Simulation summary

| formula | symmetry | method | volume [Å³ per atom] |
|---|---|---|---|
| KN4Nb3O2 | C2/c | r2SCAN+rVV10 | 14.6 |